DFT results

We ran r²SCAN on Mg4Pt5Zn (#123) and found that its reflectance (450 nm) is 57 %, its reflectance (550 nm) is 59 %, its reflectance (633 nm) is 64 % and its reflectance (650 nm) is 64 %. We ran r2SCAN+rVV10 on Ba2Ag3BiSb4 (P-4m2) and found that its field gradient Vzz (Ba) is -0.39 ×10²¹ V/m², its field gradient's asymmetry (Ba) is 0.46, its quadrupole coupling size (Ba) is 2.25 MHz, its highest NQR line (Ba) is 1.16 MHz, its field gradient Vzz (Bi) is -50.8 ×10²¹ V/m² and its field gradient's asymmetry (Bi) is 0.00. We ran r²SCAN on LaNbB4 (#191) and found that its states at the Fermi level is 0.16 per eV per atom. We ran r2SCAN+rVV10 on Cs3NaMo2S8 (#164) and found that its computed least direct gap is 1.92 eV.